compound; symmetry; method; reflection dip wavelength λ_dip [nm]; dip reflectance [%]
Ru2ZrSi2; I4/mmm, #139; r²SCAN; 500; 41
NiTiZr; Pnma, #62; r²SCAN; 570; 51
CuYKS3; P21/m, #11; r²SCAN+rVV10; 510; 9
Ni9Zr2Sc; P4/mmm, #123; r²SCAN; 480; 59
AgCuCa2; P4/mmm, #123; r²SCAN; 420; 40
PdNb2Ti; F-43m, #216; r²SCAN; 700; 67
Th5GeSe4; Immm; r²SCAN+rVV10; 450; 27
Cu2RhBa; R3m, #160; r²SCAN; 690; 48
YSb3; Pmm2, #25; r²SCAN+rVV10; 630; 54
Hf2FeNi; P4/mmm; r²SCAN; 440; 42
Al2Zr6P; P-62m, #189; r²SCAN; 480; 40
Ti3Ni2Ga3; P-62m; r²SCAN; 400; 46
Ni4ZrMg; F-43m, #216; r²SCAN; 490; 46
InCuHfMg; P4mm, #99; r²SCAN; 700; 51
La3Cu2AgIn3; P-62m; r²SCAN; 720; 55
RuTi4S8; C2/m, #12; r²SCAN; 650; 34
InNiCo2N; P4/mmm, #123; r²SCAN; 450; 38
SnNiHo; P-62m, #189; r²SCAN; 480; 43
Ba2AgGe2Si; Fmmm; r²SCAN; 420; 38
AlMoVTi; F-43m, #216; r²SCAN; 560; 51
Mn2La2BaO7; I4/mmm, #139; r²SCAN+U; 580; 7
PbTlPdBa; Cmc21, #36; r²SCAN; 610; 48
SnIn6Ca2; P-3m1, #164; r²SCAN; 520; 67
MoMgSc2; Pmmm, #47; r²SCAN; 630; 48
In4IrNiSr2; Amm2, #38; r²SCAN; 480; 44
CePd2Ga3; P6/mmm; r²SCAN; 420; 38
Ga3CuPr; I4mm, #107; r²SCAN; 700; 55
Al7Ga2W2; C2/m, #12; r²SCAN; 610; 47
RuNiVGe; I-4m2, #119; r²SCAN; 690; 54
Ir2VTa; P4/mmm, #123; r²SCAN; 590; 49
Al2Sc3Ge4; C2/m, #12; r²SCAN; 420; 49
Ga2InIr2; P4/mbm, #127; r²SCAN; 630; 53